DFT-r2SCAN predicts that Ca2Pt4Ga3Al (P-4m2, no. 115) has a unit cell volume of 184.9 Å³ and a number of formula units Z of 1.

PET-MAD-S 1.6 (machine-learned potential) predicts that WMo2VO8 (P2/m, no. 10) has a cell volume of 127.5 Å³ and a number of formula units Z of 1.

rVV10 gives C18Br2F10N2S2 (P21/c) a volume of the unit cell (Z = 2) of 940.3 Å³ and a volume per atom of 13.83 Å³.

AM05 gives TaGa2 (P4/mmm, no. 123) a volume of the unit cell of 60.17 Å³ and a number of atoms in the cell of 3.

DFT-r2SCAN gives Y2Zr3Rh4 (P21/c, no. 14) a conventional cell volume of 365.8 Å³, a number of atoms in the cell of 18 and a volume per atom of 20.32 Å³.

PET-OMat-S+D3(BJ) (machine-learned potential) gives InGaAl2N4 (P-42m, no. 111) a cell volume V of 95.08 Å³ and a number of formula units Z of 1.

DFT-r2SCAN predicts that MnCoNi3Be2Si (P4/nmm, no. 129) has a unit cell volume of 319.7 Å³ and a number of atoms in the cell of 32.

r²SCAN+D3(BJ) predicts that ZrTiVTe6 (Cm, no. 8) (remark: not the ground state) has a unit-cell volume (Z = 2) of 516.6 Å³.

DFT-r2SCAN predicts that Y4Si3GeO14 (Pm, no. 6) has a volume of the unit cell of 287.6 Å³ and a number of formula units Z of 1.

r²SCAN+rVV10 gives MgRu2O8 (P1, no. 1) a cell volume V (Z = 1) of 178.5 Å³.

DFT-PBE predicts that ordered Ga0.5Al0.5Sb0.5As0.5 (Pm, no. 6) has a volume of the unit cell (8 atoms) of 213.9 Å³.

r²SCAN+rVV10 predicts that Ga(C2N3)(CN2) (Pnma, no. 62) has a unit cell volume of 535.7 Å³ and a number of formula units Z of 4.